Calculated properties

With r2SCAN+U, we obtain for lithium nickel vanadium oxide (LiNiVO4) (Pnma) a conventional cell volume (28 atoms) of 294.8 Å³.
With r2SCAN meta-GGA, we obtain for scandium rhodium antimonide (ScRhSb) (F-43m) a conventional cell volume (Z = 4) of 248.3 Å³ and a volume per atom of 20.69 Å³.
Calculations on BiAsSe3 (R3m) with r2SCAN+D3(BJ) yield a conventional cell volume (hexagonal axes) of 387.5 Å³, a number of atoms in the cell of 15 and a volume per atom of 25.83 Å³.
Calculations on SrCaMoTe4 (P2/m) with r2SCAN meta-GGA yield a conventional cell volume (56 atoms) of 1810 Å³.
Calculations on Li2TiV2O6 (C2/m) with r2SCANh yield a conventional cell volume (Z = 2) of 215.4 Å³ and a volume per atom of 9.790 Å³.
Calculations on Sr8S2Te5Se (Immm) with HSE06 hybrid DFT yield a conventional cell volume (32 atoms) of 1096 Å³.
Calculations on Fe2CoNi intermetallic (Pmmm) with EAM (force field) yield a conventional cell volume of 45.47 Å³ and a number of atoms in the cell of 4.
Calculations on potassium gold phosphide (K2AuP) (Cmcm) with r2SCAN meta-GGA yield a conventional cell volume (16 atoms) of 446.7 Å³.